* Zr3Co2RuGa3 in P-62m: r2SCAN+SOC magnetic anisotropy energy 0.22 meV per magnetic atom
* CsPbCrCl6 in P312: r2SCAN+SOC magnetic anisotropy energy 0.019 meV per magnetic atom
* Li2TlCrF6 in C2/c: r2SCAN+SOC magnetic anisotropy energy 0.015 meV per magnetic atom, spin magnetisation 0.27 T